Calculated properties

We ran r2SCAN on Sr2Pd3Au in R-3m and found that its unit cell volume (hexagonal axes) is 374.8 Å³ and its number of atoms in the cell is 18.
When ZnFeTi(PO4)3 in R3c is calculated with r2SCAN+U, the unit cell volume (hexagonal axes) is 1300 Å³ and the number of atoms in the cell is 108.
We ran MS0 on Ag2ZnGeSe4 in No. 82 and found that its unit cell volume (16 atoms) is 397.1 Å³.
When NbCr2MnO8 in No. 8 is calculated with PBEsol, the unit cell volume (24 atoms) is 276.8 Å³.